Calculated properties

Calculations on Y₂SO₆ (I4̄2m, no. 121) with G0W0+BSE yield an exciton binding energy (lowest direct state) of 1.169 eV, an E_X (lowest bright state) of 6.558 eV and a n(589 nm) with excitonic effects of 1.851.